Computed values

Q: What does r2SCAN give for Ca2P2S6 in P2_1/c, no. 14?
A: The 3p orbital population per P atom (occupied states) is 2.9, the 3p orbital population per S atom (occupied states) is 4.8 and the barycentre of the filled part of the S 3p band referenced to the valence band edge Ev is -1.99 eV.

Q: What does PBEsol give for Cd incorporated on the In sublattice (CdIn) in InCu2Ni in P4/mmm, no. 123 (1 in 8)?
A: The near-Fermi-level density of states (DOS, window half-width ≈ 0.4 eV) is 0.439 states/eV per atom.

Q: What does r2SCAN give for CuRh3Ni3 in P6_3/m, no. 176?
A: The magnetisation μ0M is 0.81 T and the Fermi-level spin polarization is -73 %.

Task: estimate the r2SCAN result for Mg6Pd2Au in P42/mnm.
Answer: ħω_p 5.29 eV, root-mean-square Fermi velocity 8.38 ×10⁵ m/s, product of electrical resistivity ρ and carrier mean free path λ 15.5 ×10⁻¹⁶ Ω m², lowest plasma frequency ωp 5.02 eV, ħω_p (max) 5.79 eV and ρλ product along the best axis 13.1 ×10⁻¹⁶ Ω m²

Q: What does LDA give for TaZr2C2N in I4/mmm, no. 139?
A: The near-Fermi-level density of states (DOS, window half-width ≈ 0.2 eV) is 0.291 states/eV per atom.

Q: What does r2SCAN+rVV10 give for AlAuTe in C2/m, no. 12?
A: The E_form is -0.34 eV/atom.

Q: What does r2SCAN give for Ir3MgCa3 in Cmcm, no. 63?
A: The single-crystal elastic constant C44 is 33.6 GPa, the single-crystal elastic constant C55 is 31.0 GPa and the single-crystal elastic constant C66 is 35.7 GPa.

Task: estimate the r2SCAN result for NiSbAs in Pmn2_1, no. 31.
Answer: resistivity–mean free path product along the worst axis 19.0 ×10⁻¹⁶ Ω m²